Computed values

Formula & Space group & Functional & Remark & Result \\
\hline
ilmenite NaSbO3 & R-3 & optB86b-vdW & - & unit cell volume (hexagonal axes, 30 atoms) 396.6 Å³; volume per atom 13.22 Å³ \\
PdPtAgS$_3$ & C2/m & TPSSh & - & conventional cell volume 446.8 Å³; number of formula units Z 4 \\
ZnPS$_3$ & C2/m & PBE+D3(BJ) & - & cell volume V (20 atoms) 386.3 Å³ \\
RbNaAlF$_6$ & P312 & DFT-r2SCAN & - & unit cell volume 154.7 Å³; number of atoms in the cell 9 \\
PbGe$_7$ & P-43m & DFT-r2SCAN & - & unit cell volume (8 atoms) 199.4 Å³ \\
SrYMg$_2$Au$_4$ & R-3m & DFT-r2SCAN & - & conventional cell volume (hexagonal axes, Z = 3) 547.0 Å³ \\
rhombohedral BaTiO3 & R3m & rigid-ion Morse (force field) & doubtful & volume of the unit cell (hexagonal axes) 192.4 Å³; number of atoms in the cell 15 \\
Ir$_3$Ge & Pm-3m & MS2 & - & volume of the conventional unit cell (4 atoms) 56.36 Å³ \\
Sc$_2$CSb & P6$_3$/mmc & AM05 & - & cell volume V (8 atoms) 140.1 Å³ \\
YScAl$_2$N$_4$ & Cm & DFT (LDA) & - & conventional cell volume 168.6 Å³; number of atoms in the cell 16; volume per atom 10.54 Å³ \\
ZrF$_4$ & Cmme & r2SCAN+rVV10 & - & cell volume 250.0 Å³; number of formula units Z 4 \\
TlInHf$_2$O$_6$ & Amm2 & DFT-PBEsol & - & unit cell volume 389.1 Å³; number of formula units Z 2 \\
NaBiF2I2 & P4mm & SevenNet-l3i5 (machine-learned potential) & doubtful: it relaxed to a cell whose proportions differ from the given one's by over 8% & unit cell volume 167.0 Å³; number of atoms in the cell 6; volume per atom 27.83 Å³ \\
InGaTeO$_6$ & P312 & DFT-r2SCAN & - & conventional cell volume 102.8 Å³; number of formula units Z 1; volume per atom 11.42 Å³ \\
ZnCd$_2$F$_2$Br$_4$ & I4/mmm & DFT-PBEsol & - & conventional cell volume (Z = 2) 528.1 Å³; volume per atom 29.34 Å³ \\
In$_2$Au$_2$Al$_3$Sb$_7$ & R3m & DFT-r2SCAN & - & volume of the conventional unit cell (hexagonal axes, Z = 3) 1295 Å³; volume per atom 30.84 Å³ \\
Ta$_2$Ag & I4/mmm & PET-OMAD-S (machine-learned potential) & - & unit cell volume 103.1 Å³; number of formula units Z 2 \\
V$_2$O & P-3m1 & DFT (LDA) & - & unit cell volume 29.78 Å³; number of formula units Z 1; volume per atom 9.926 Å³ \\
In$_3$GaPa$_{12}$N$_{24}$ & Cm & DFT-r2SCAN & - & cell volume V 1149 Å³; number of atoms in the cell 80 \\
Ba$_4$PbSeI$_2$ & P2/m & DFT-PBEsol & - & cell volume 332.3 Å³; number of atoms in the cell 8 \\
SrCaIrPtSn$_4$ & Amm2 & DFT-r2SCAN & - & cell volume 378.0 Å³; number of formula units Z 2; volume per atom 23.63 Å³ \\
V$_4$S$_3$Se$_2$Te$_3$ & P3m1 & PBE+D3(BJ) & - & unit cell volume 235.1 Å³; number of formula units Z 1 \\
TiO2(B) & C2/m & DFT-r2SCAN & - & volume of the conventional unit cell 285.4 Å³; number of formula units Z 8 \\
AcIO4 & P21/c & DFT-r2SCAN & - & unit-cell volume 374.4 Å³; number of formula units Z 4; volume per atom 15.60 Å³ \\